First-principles data

Crystal & Symmetry & Functional & Result \\
\hline
Ru3Ge & P63/mmc, #194 & GGA-PBEsol & unit cell volume (8 atoms) 108.6 Å³ \\
Sc2MgPt2 & P4/mbm & r²SCAN & unit cell volume (Z = 2) 190.3 Å³ \\
Ca4AsSe2Cl & I4/mmm, #139 & r²SCAN & unit cell volume (Z = 2) 416.9 Å³; volume per atom 26.06 Å³ \\
ZrNb2WC4 & C2/m, #12 & SOGGA11 & conventional cell volume (16 atoms) 182.2 Å³ \\
BaAlGe & P-6m2, #187 & r²SCAN & volume of the conventional unit cell 85.21 Å³; number of atoms in the cell 3 \\
Be4Si3GeAs4P4 & Cm, #8 & SevenNet-0 (machine-learned potential) & volume of the conventional unit cell 580.9 Å³; number of atoms in the cell 32; volume per atom 18.15 Å³ \\
NbW & Cmmm, #65 & GGA-PBE & cell volume V (Z = 2) 67.79 Å³ \\
Ni3Al4 & I4/mmm, #139 & r²SCAN & volume of the unit cell (14 atoms) 183.0 Å³ \\
AuGaS2 & I-42d, #122 & r²SCAN & volume of the unit cell 342.8 Å³; number of formula units Z 4 \\
Tl4BaV2O8 & Cmc21 & r2SCAN+rVV10 & volume of the conventional unit cell (Z = 4) 1151 Å³; volume per atom 19.19 Å³ \\
nickel(II) telluride (NiTe) & R3m, #160 & PET-OMat-S (machine-learned potential) & unit cell volume (hexagonal axes) 348.2 Å³; number of formula units Z 9; volume per atom 19.34 Å³ \\
YNi2PaO6 & P21/c, #14 & r2SCAN+U & volume of the unit cell 253.2 Å³; number of formula units Z 2; volume per atom 12.66 Å³ \\
KNaTl2Cl4 & P2/m & r²SCAN & conventional cell volume 239.4 Å³; number of atoms in the cell 8 \\
TmAgF4 & Cmcm, #63 & r²SCAN & unit-cell volume 302.6 Å³; number of formula units Z 4 \\
Mo2N & I41/amd & GGA-PBEsol & unit cell volume (12 atoms) 141.2 Å³; volume per atom 11.77 Å³ \\
Ti3V5Al & Imm2, #44 & GGA-PBEsol & conventional cell volume (18 atoms) 257.9 Å³; volume per atom 14.33 Å³ \\